r²SCAN+rVV10 run on CuNiMnTe3 (space group No. 11) finished: copper 3d occupation number per atom = 9.7, DOS-weighted average of E − E_F over occupied Cu 3d states = -2.91 eV, nickel 3d occupation number per atom = 8.9, DOS-weighted average of E − E_F over occupied Ni 3d states = -2.17 eV, manganese 3d occupation number per atom = 5.6, DOS-weighted average of E − E_F over occupied Mn 3d states = -3.11 eV
r2SCAN run on BaPd2In (space group No. 59) finished: indium 5p occupation number per atom = 2.3, DOS-weighted average of E − E_F over occupied In 5p states = -2.37 eV